Calculated properties

formula	symmetry	theory	result
Mg2Sn4CN	P-3m1	DFT-PBEsol	volume of the unit cell (8 atoms) 152.3 Å³
hexagonal Na2Te	P63/mmc	DFT-PBEsol	volume of the unit cell (6 atoms) 163.1 Å³
trigonal Al2GaPAs2	P3m1	PET-MAD-S 1.6 (machine-learned potential)	volume of the unit cell 132.2 Å³; number of formula units Z 1
orthorhombic PtPd2Ge2	Cmc21	DFT (r2SCAN)	volume of the unit cell 319.4 Å³; number of atoms in the cell 20
cubic ordered GaSb0.75As0.25	P-43m	DFT-PBEsol	volume of the unit cell 216.4 Å³; number of atoms in the cell 8
orthorhombic RbPS3	Immm	DFT (r2SCAN)	volume of the unit cell (Z = 4) 566.8 Å³; volume per atom 28.34 Å³
Rb2BaPtO4	I-4m2	MACE-MPA-0 (machine-learned potential)	volume of the unit cell (Z = 2) 316.6 Å³; volume per atom 19.79 Å³
trigonal CuRh2	P-3m1	r2SCAN+D4	volume of the unit cell 39.00 Å³; number of atoms in the cell 3; volume per atom 13.00 Å³
roquesite (InCuS2)	-	PET-MAD-S 1.6+D3(BJ) (machine-learned potential)	volume of the unit cell 333.8 Å³; number of atoms in the cell 16
tetragonal TaS	I41md	HSE03	volume of the unit cell (Z = 4) 121.2 Å³
monoclinic Ga2AlInS6	Cm	DFT (LDA)	volume of the unit cell (20 atoms) 389.9 Å³; volume per atom 19.50 Å³
monoclinic Ni3PtSi4	Pm	DFT-PBE	volume of the unit cell 104.3 Å³; number of atoms in the cell 8
monoclinic Sn2GaAlTe2	P2/m	r2SCAN+D3(BJ)	volume of the unit cell 388.0 Å³; number of formula units Z 2
monoclinic Ti3SiO8	Pm	DFT-PBEsol	volume of the unit cell 184.5 Å³; number of formula units Z 1
Rb3AuPb2Sn2	Pmmn	r2SCAN+rVV10	volume of the unit cell 626.7 Å³; number of formula units Z 2; volume per atom 39.17 Å³
zincblende SiGe	F-43m	AM05	volume of the unit cell 172.1 Å³; number of formula units Z 4; volume per atom 21.51 Å³